First-principles data

At the DFT (r2SCAN) level, SrMgPd (P4/nmm) shows a cell volume of 154.0 Å³, a number of atoms in the cell of 6 and a volume per atom of 25.66 Å³. At the MACE-MPA-0+D3(BJ) (machine-learned potential) level, HfS₂ (P6₃mc) shows a cell volume V of 130.6 Å³ and a number of formula units Z of 2. According to r²SCAN+rVV10, NaCl-type TbTe has a volume of the conventional unit cell of 232.2 Å³, a number of atoms in the cell of 8 and a volume per atom of 29.03 Å³. At the EAM (force field) level, AuAg₃ (R-3m) shows a volume of the conventional unit cell (hexagonal axes, 12 atoms) of 203.2 Å³. According to r²SCAN+rVV10, Cu₃NbSe₄ (I-42m) has a volume of the conventional unit cell (Z = 2) of 343.5 Å³. According to GFN1-xTB (tight binding), alpha-Sn has a cell volume (8 atoms) of 275.4 Å³. At the r²SCAN+U level, CaVF₅ (C2/c) shows a volume of the conventional unit cell (Z = 4) of 406.0 Å³. According to r²SCAN+D3(BJ), AgSe₂NbO₇ (Cmcm) has a cell volume of 605.3 Å³, a number of atoms in the cell of 44 and a volume per atom of 13.76 Å³. According to r²SCAN+rVV10, ZrIr2Pt (P4/mmm) has a unit cell volume of 62.07 Å³, a number of atoms in the cell of 4 and a volume per atom of 15.52 Å³. At the DFT (r2SCAN) level, Hf2Cu2In (P4/mbm) shows a cell volume (Z = 2) of 174.6 Å³. At the DFT (r2SCAN) level, HfMn₃ (I4mm) shows a volume of the conventional unit cell of 128.6 Å³ and a number of formula units Z of 2. At the MACE-MPA-0 (machine-learned potential) level, SrAuSe2 (C2/m) shows a cell volume V (Z = 4) of 453.3 Å³ and a volume per atom of 28.33 Å³. At the DFT (PBEsol) level, FePt (R-3m) shows a unit cell volume (hexagonal axes, Z = 3) of 81.07 Å³. According to DFT (PBEsol), HgMnSe2 (R3m) (remark: not the ground state) has a unit-cell volume (hexagonal axes, Z = 6) of 639.0 Å³. According to OFR2, WFe₂Ni (I4/mmm) has a unit-cell volume of 93.96 Å³ and a number of formula units Z of 2. At the DFT (PBE) level, GaAl₂Sb₃ (P3m1) shows a volume of the conventional unit cell of 181.0 Å³, a number of formula units Z of 1 and a volume per atom of 30.17 Å³. According to rVV10, BiRhI₆ (C2) has a unit-cell volume of 619.3 Å³ and a number of atoms in the cell of 16. At the DFT (r2SCAN) level, CsTlF₃ (R-3) shows a cell volume (hexagonal axes, Z = 6) of 654.3 Å³ and a volume per atom of 21.81 Å³. According to DFT (PBEsol), RuInF6 (R-3m) (remark: not the ground state) has a conventional cell volume (hexagonal axes, 24 atoms) of 368.3 Å³. At the hybrid DFT (HSE06) level, Cd₃HgS₃Te (P1) shows a unit cell volume of 223.4 Å³ and a number of formula units Z of 1. According to DFT (PBEsol), In2GaSb3 (P3m1) has a cell volume V (12 atoms) of 391.6 Å³. At the PET-OMat-S (machine-learned potential) level, MnFeNi₂ (I-4m2) shows a cell volume (Z = 2) of 88.44 Å³. According to DFT (r2SCAN), Ag₂PbS₃ (Cmc2₁) has a unit cell volume of 610.6 Å³, a number of atoms in the cell of 24 and a volume per atom of 25.44 Å³. At the r²SCAN+rVV10 level, CsInBr₃ (Fm-3m) shows a volume of the conventional unit cell of 1478 Å³ and a number of atoms in the cell of 40. According to DFT (r2SCAN), Ti₅Si₂O (Pbam) has a volume of the unit cell of 224.3 Å³ and a number of atoms in the cell of 16. At the DFT (r2SCAN) level, HfNb₃O₈ (Immm) shows a cell volume of 287.5 Å³ and a number of formula units Z of 2. According to DFT (r2SCAN), Y₄Zn₃In (R-3m) has a unit cell volume (hexagonal axes, 24 atoms) of 568.4 Å³. At the DFT (PBEsol) level, MgCo₂F₆ (P-31m) shows a cell volume (9 atoms) of 98.74 Å³. At the hybrid DFT (HSE06) level, Mg₃Y (Pm-3m) shows a unit cell volume (Z = 1) of 102.2 Å³. According to DFT (r2SCAN), MnCo₄InGa₂ (Pmmm) (remark: doubtful) has a conventional cell volume of 101.1 Å³ and a number of atoms in the cell of 8. At the DFT (PBEsol) level, SrCa3Cd4P6 (Cm) shows a unit cell volume of 618.6 Å³ and a number of formula units Z of 2. At the RPBE level, LiNbO₃ (P4/mbm) shows a cell volume (Z = 2) of 117.3 Å³.